Computed values

Within r²SCAN, AgSr2Ge2 in #12 is found to have a L* (CIELAB colour) of 70, a CIELAB a* of -2, a CIE b* of -4 and a CIELAB chroma C* of 4.
Ga12NiHo4 in #229 was studied in r²SCAN, where its L* (CIELAB colour) equals 85, its CIELAB a* equals -1, its CIE b* equals 0.00 and its CIELAB chroma C* equals 1.
Hg2(H2S)(SH) in P1 was studied in r²SCAN+rVV10, where its L* (CIELAB colour) equals 53, its CIELAB a* equals 3, its CIE b* equals -4 and its CIELAB chroma C* equals 5.
Fe2ScP2 in #139 was studied in r²SCAN, where its L* (CIELAB colour) equals 72, its CIELAB a* equals 1, its CIE b* equals 3 and its CIELAB chroma C* equals 3.
Within r²SCAN, BiRuSc2 in #123 is found to have a L* (CIELAB colour) of 77, a CIELAB a* of 1, a CIE b* of 1 and a CIELAB chroma C* of 2.
Zn2Y3Si3 in #63 was studied in r²SCAN, where its L* (CIELAB colour) equals 74, its CIELAB a* equals -3, its CIE b* equals 1 and its CIELAB chroma C* equals 3.
GaNi4Mg3 in #139 was studied in r²SCAN, where its L* (CIELAB colour) equals 77, its CIELAB a* equals 4, its CIE b* equals 10 and its CIELAB chroma C* equals 11.
Within r²SCAN+rVV10, TiTe2 in P63mc is found to have a L* (CIELAB colour) of 65, a CIELAB a* of -3, a CIE b* of -2 and a CIELAB chroma C* of 4.
Within r²SCAN, InY2Si in #11 is found to have a L* (CIELAB colour) of 71, a CIELAB a* of -2, a CIE b* of 0.00 and a CIELAB chroma C* of 2.
HfCu6Al6 in Immm was studied in r²SCAN, where its L* (CIELAB colour) equals 80, its CIELAB a* equals 1, its CIE b* equals 2 and its CIELAB chroma C* equals 2.
AgZnGa4 in P2/c was studied in r²SCAN, where its L* (CIELAB colour) equals 92, its CIELAB a* equals 0.00, its CIE b* equals -1 and its CIELAB chroma C* equals 1.
Within r²SCAN, RuMg2Y in #63 is found to have a L* (CIELAB colour) of 79, a CIELAB a* of 0.00, a CIE b* of 0.00 and a CIELAB chroma C* of 0.00.
IrNi8S8 in #225 was studied in r²SCAN, where its L* (CIELAB colour) equals 79, its CIELAB a* equals -5, its CIE b* equals 11 and its CIELAB chroma C* equals 13.
GaRh2LaP in #129 was studied in r²SCAN, where its L* (CIELAB colour) equals 72, its CIELAB a* equals 4, its CIE b* equals -2 and its CIELAB chroma C* equals 4.
Within r²SCAN, SnPtPd3 in #62 is found to have a L* (CIELAB colour) of 83, a CIELAB a* of 0.00, a CIE b* of 5 and a CIELAB chroma C* of 5.
Within r²SCAN, In3RhMg in #63 is found to have a L* (CIELAB colour) of 84, a CIELAB a* of 2, a CIE b* of 1 and a CIELAB chroma C* of 2.